{"formula": "Ag9Ca2Sn", "sg": "R-3m", "xc": "r²SCAN", "CIE 1976 lightness": 88, "redness (a*)": -1, "CIE b*": 4, "chroma in the CIE L*a*b* colour space": 4}
{"formula": "PdRh2Sn", "sg": "P4/mmm", "xc": "r²SCAN", "CIE 1976 lightness": 82, "redness (a*)": 1, "CIE b*": 5, "chroma in the CIE L*a*b* colour space": 5}
{"formula": "Al12LaPd6", "sg": "R-3m", "xc": "r²SCAN", "CIE 1976 lightness": 81, "redness (a*)": -1, "CIE b*": -1, "chroma in the CIE L*a*b* colour space": 1}
{"formula": "Al2BaGaPd2", "sg": "Cmcm", "xc": "r²SCAN", "CIE 1976 lightness": 79, "redness (a*)": -2, "CIE b*": 4, "chroma in the CIE L*a*b* colour space": 4}
{"formula": "AgTi3", "sg": "Pm-3n", "xc": "r²SCAN", "CIE 1976 lightness": 83, "redness (a*)": 0.00, "CIE b*": 11, "chroma in the CIE L*a*b* colour space": 11}
{"formula": "Mg2Pt3Al2", "sg": "R-3m", "xc": "r²SCAN", "CIE 1976 lightness": 84, "redness (a*)": -3, "CIE b*": 8, "chroma in the CIE L*a*b* colour space": 9}
{"formula": "Mg2Y3Zr2", "sg": "Cmmm", "xc": "r²SCAN", "CIE 1976 lightness": 79, "redness (a*)": 1, "CIE b*": 1, "chroma in the CIE L*a*b* colour space": 1}
{"formula": "Fe3B", "sg": "Cmcm", "xc": "r²SCAN", "CIE 1976 lightness": 79, "redness (a*)": 0.00, "CIE b*": 3, "chroma in the CIE L*a*b* colour space": 3}
{"formula": "Sc2Ru5GeSi2", "sg": "P4/mbm", "xc": "r²SCAN", "CIE 1976 lightness": 73, "redness (a*)": 1, "CIE b*": -5, "chroma in the CIE L*a*b* colour space": 5}
{"formula": "C2SSc4Sn", "sg": "P-6m2", "xc": "r²SCAN", "CIE 1976 lightness": 73, "redness (a*)": -1, "CIE b*": 10, "chroma in the CIE L*a*b* colour space": 10}
{"formula": "NiPtSr", "sg": "P63/mmc", "xc": "r²SCAN", "CIE 1976 lightness": 74, "redness (a*)": 1, "CIE b*": -2, "chroma in the CIE L*a*b* colour space": 2}
{"formula": "Ag4Ca3Sr3", "sg": "Amm2", "xc": "r²SCAN", "CIE 1976 lightness": 85, "redness (a*)": 2, "CIE b*": 3, "chroma in the CIE L*a*b* colour space": 3}
{"formula": "GaMg3Rh", "sg": "Pmmn", "xc": "r²SCAN", "CIE 1976 lightness": 80, "redness (a*)": -1, "CIE b*": 0.00, "chroma in the CIE L*a*b* colour space": 1}
{"formula": "Ir2LaNbTa", "sg": "I-4m2", "xc": "r²SCAN", "CIE 1976 lightness": 77, "redness (a*)": -1, "CIE b*": 3, "chroma in the CIE L*a*b* colour space": 3}
{"formula": "Ni5Y2Zn5", "sg": "Pmmm", "xc": "r²SCAN", "CIE 1976 lightness": 78, "redness (a*)": 4, "CIE b*": 5, "chroma in the CIE L*a*b* colour space": 6}
{"formula": "Ca2YZn6", "sg": "P6/mmm", "xc": "r²SCAN", "CIE 1976 lightness": 87, "redness (a*)": 1, "CIE b*": 6, "chroma in the CIE L*a*b* colour space": 6}
{"formula": "Sr2Ru2P2N", "sg": "C2/m", "xc": "r²SCAN", "CIE 1976 lightness": 73, "redness (a*)": 0.00, "CIE b*": 4, "chroma in the CIE L*a*b* colour space": 4}
{"formula": "Cu4Mg5Zn", "sg": "P4/mmm", "xc": "r²SCAN", "CIE 1976 lightness": 94, "redness (a*)": -1, "CIE b*": 1, "chroma in the CIE L*a*b* colour space": 2}
{"formula": "Au2CuSr", "sg": "R-3m", "xc": "r²SCAN", "CIE 1976 lightness": 79, "redness (a*)": 5, "CIE b*": 7, "chroma in the CIE L*a*b* colour space": 9}
{"formula": "Au6Ba2SbSn", "sg": "C2/m", "xc": "r²SCAN", "CIE 1976 lightness": 80, "redness (a*)": 2, "CIE b*": 3, "chroma in the CIE L*a*b* colour space": 4}
{"formula": "AlMnO6Sr2", "sg": "Fm-3m", "xc": "r²SCAN+U", "CIE 1976 lightness": 40, "redness (a*)": -1, "CIE b*": -13, "chroma in the CIE L*a*b* colour space": 13}
{"formula": "YMgGe", "sg": "I4/mmm", "xc": "r²SCAN", "CIE 1976 lightness": 71, "redness (a*)": -2, "CIE b*": 0.00, "chroma in the CIE L*a*b* colour space": 2}
{"formula": "Ca5InPt2", "sg": "I4/mcm", "xc": "r²SCAN", "CIE 1976 lightness": 80, "redness (a*)": 1, "CIE b*": 4, "chroma in the CIE L*a*b* colour space": 4}
{"formula": "Ag6SnTe4", "sg": "Fmm2", "xc": "r²SCAN+rVV10", "CIE 1976 lightness": 73, "redness (a*)": 0.00, "CIE b*": 1, "chroma in the CIE L*a*b* colour space": 2}